Simulation summary

crystal	space group	system	functional	lowest barrier to long-range interstitial Cu migration with the HSE06 hybrid functional [eV]
Pr2Ti2O7	Fd-3m	ion: Cu, by: interstitial, directions: 1	HSE06 (on a learned potential's structures, which DFT didn't relax again where its forces were small, with any size correction from that potential's own relaxations, and in HSE06's lattice)	1.433